Computed values

| formula | symmetry | theory | magnetic moment [μB per atom] |
|---|---|---|---|
| Fe3B2 | P4/mbm, No. 127 | r²SCAN | 1.44 |